Ba5La3Se8 in R-3m; HSE; K_HSE06: 50 GPa; G_HSE06: 28 GPa; HSE06 Young's modulus: 71 GPa
InGaN2 in Pna2_1; HSE; K_HSE06: 169 GPa; G_HSE06: 84 GPa; HSE06 Young's modulus: 216 GPa
NaPrTe2 in R-3m; HSE; K_HSE06: 28 GPa; G_HSE06: 17 GPa; HSE06 Young's modulus: 43 GPa